DFT results

r2SCAN predicts that CaSi$_2$B$_2$O$_8$ (space group P$\bar{1}$) has a Bader volume averaged over Ca sites of 11.3 Å^3, a Bader volume averaged over Si sites of 2.5 Å^3, a Bader volume averaged over B sites of 1.2 Å^3 and a Bader volume averaged over O sites of 11.2 Å^3.